Calculated properties

Ag3Ga3W2O12 in Ia-3d
functional: r2SCAN meta-GGA
unit cell volume: 1998 Å³
number of formula units Z: 8

Si<sub>2</sub>GeC in P-4m2, tetragonal
functional: GFN1-xTB (tight binding)
conventional cell volume (Z = 1): 65.22 Å³

SnGa<sub>2</sub>ZnSr in Imm2, orthorhombic
functional: r2SCAN+SOC
volume of the unit cell (Z = 2): 227.0 Å³
volume per atom: 22.70 Å³

B2 CoFe in Pm-3m
functional: MEAM (force field)
unit-cell volume (2 atoms): 23.36 Å³

Pb<sub>2</sub>Ge<sub>3</sub>C in Cm, monoclinic
functional: DFT-LDA
unit cell volume (12 atoms): 283.8 Å³

Ni<sub>4</sub>CaSi<sub>2</sub> in I4/mcm, tetragonal
functional: r2SCAN meta-GGA
unit cell volume: 373.0 Å³
number of atoms in the cell: 28

InPd<sub>2</sub>Pu<sub>2</sub> in P4/mbm, tetragonal
functional: PET-OMat-S (machine-learned potential)
remark: not the ground state
volume of the unit cell (Z = 2): 227.9 Å³

Na5InSe2S2 in P21
functional: MACE-MPA-0 (machine-learned potential)
unit cell volume: 515.2 Å³
number of atoms in the cell: 20
volume per atom: 25.76 Å³